Computed values

1. Zn2Sc2S2Se3 (P-3m1): PET-MAD-S 1.6+D3(BJ) (machine-learned potential) lowest zone-center optical phonon frequency (negative if imaginary) -65.34 cm⁻¹
2. Pa-3 PdSb2(100) on Imma SiB3(100): r2SCAN+rVV10 shortest interatomic distance across the interface 2.22 angstrom, dipole-induced potential shift at the interface -0.42 eV
3. Ag2HgSiS3Te (Cm), -2% biaxial strain in the (010) plane: HSE06 atomic volume 24.2 Å^3/atom
4. SbAsSe3 (Pnma, #62): r2SCAN+rVV10 and r2SCAN dimensionless Fröhlich coupling strength for electrons 0.509, electron polaron stabilization energy 10 meV, electron polaron mass 0.18 m_e, average ħω_LO 20 meV
5. AlGa3P3N (R3m, #160): PET-OMat-S (machine-learned potential) lowest zone-center optical phonon frequency (negative if imaginary) 66.70 cm⁻¹
6. PdMnP (P4/nmm, #129), using the MnNiP cell parameters: PBEsol+DMFT largest paramagnetic-state d-shell local moment at long times 1.879 μ_B, maximum equal-time d-shell moment 2.500 μ_B
7. bismuth(V) fluoride (BiF5) (C2/c, #15): r2SCAN+rVV10 rate of change of the band gap with pressure -47.9 meV/GPa, calculated slope of Eg versus the natural logarithm of volume 0.96 eV, calculated slope of the minimum direct gap vs. ln(V/V0) 1.30 eV, K 20.1 GPa
8. NpMgSr2O6 (P21/c, #14): r2SCAN+U average QTAIM charge of Sr 1.63 e, average QTAIM charge of Mg 1.76 e, average QTAIM charge of Np 2.75 e, average QTAIM charge of O -1.29 e
9. ordered Ge0.5Si0.5O2 (Fdd2, #43): r²SCAN hole effective mass (harmonic mean over directions) 2.795 m_e
10. SiTe3 (P41, #76): r²SCAN E_form -0.08 eV/atom
11. zinc(II) sulfide (ZnS) (P63mc, #186), p-type conduction: r2SCAN with spin–orbit coupling thermopower S with 1e+18 carriers/cm³ at 900 K 732 μV K⁻¹, thermopower S with 1e+19 carriers/cm³ at 900 K 534 μV K⁻¹, thermopower S with 1e+20 carriers/cm³ at 900 K 338 μV K⁻¹
12. Zr6CrAl2 (P-62m): r²SCAN electronic DOS at the Fermi energy 0.84 per eV per atom
13. Zn2SrK2H8 (R-3m, #166): r2SCAN shifted to the HSE06 gap index of refraction at 589 nm for light polarized perpendicular to the c-axis 1.90, refractive index nc at 589 nm 1.85
14. Ag2Ca (Imma, #74): r2SCAN+rVV10 ρ 6.27 g/cm^3, energy relative to competing phases -22 meV per atom, atomisation energy per atom 3.10 eV/atom, Fermi-level density of states 0.36 per eV per atom
15. lanthanum oxytelluride (La2O2Te) (I4/mmm, #139), electron carriers: r2SCAN with spin–orbit coupling thermopower S with 1e+18 carriers/cm³ at 600 K -792 μV K⁻¹, thermopower S with 1e+19 carriers/cm³ at 600 K -593 μV K⁻¹, thermopower S with 1e+20 carriers/cm³ at 600 K -396 μV K⁻¹, thermopower S with 1e+21 carriers/cm³ at 600 K -202 μV K⁻¹
16. MoRh2O6 (P42/mnm, #136), electron carriers: HSE06 with spin–orbit coupling thermopower S with 1e+18 carriers/cm³ at 600 K -450 μV K⁻¹, thermopower S with 1e+19 carriers/cm³ at 600 K -356 μV K⁻¹, thermopower S with 1e+20 carriers/cm³ at 600 K -176 μV K⁻¹, thermopower S with 1e+21 carriers/cm³ at 600 K -99 μV K⁻¹
17. norsethite barium magnesium carbonate (R-3m, #166), electron carriers: r2SCAN with spin–orbit coupling thermopower S with 1e+18 carriers/cm³ at room temperature -492 μV K⁻¹, thermopower S with 1e+19 carriers/cm³ at room temperature -297 μV K⁻¹, thermopower S with 1e+20 carriers/cm³ at room temperature -134 μV K⁻¹, thermopower S with 1e+21 carriers/cm³ at room temperature -44 μV K⁻¹
18. MgAlO5P (P21/c, #14): r²SCAN highest infrared-active longitudinal optical mode frequency 1246 cm⁻¹
19. AlGaCs4Sb2Te2 (C2, #5), temperature: 300: r²SCAN c-axis phonon thermal conductivity κph at room temperature (Boltzmann transport equation, r²SCAN meta-GGA) 0.45 W/(m K)
20. Mn6GePo4 (P4/nmm, #129): r2SCANh electronic band gap (r2SCANh hybrid meta-GGA) 0.93 eV, Eg,dir − Eg (r2SCANh) 0.00 eV
21. VO(OH) (Pnma): r2SCAN+U magnetization 0.66 T
22. PtW2Ti (Ama2, #40): PET-OMAD-S (machine-learned potential) isotropic shear modulus μ (Hill approximation) 97.30 GPa, E_Hill 258.7 GPa, Hill-averaged Poisson ratio 0.330, isotropic aggregate VP 4.821 km/s, isotropic aggregate VS 2.431 km/s, θD from elastic constants 326.2 K
23. Ca2Mg5Y (I4/mmm): LDA D(E) averaged from about 0.4 eV below to about 0.4 eV above EF 0.669 states/eV per atom
24. film of tetragonal HfO2(001) on BiGaO3(100): r2SCAN+rVV10 work of separation 2.09 J/m2, shortest interatomic distance across the interface 2.16 angstrom, dipole-induced potential shift at the interface 2.20 eV